Within HSE06 hybrid DFT, the spinel CdRh2O4(111) surface (half a plane of Rh termination above Cd, from the bulk band edges) is found to have a surface electron affinity of 1.73 eV.
Within r2SCAN meta-GGA, Au4Al (I4/m, #87) is found to have a states at the Fermi level of 0.25 per eV per atom.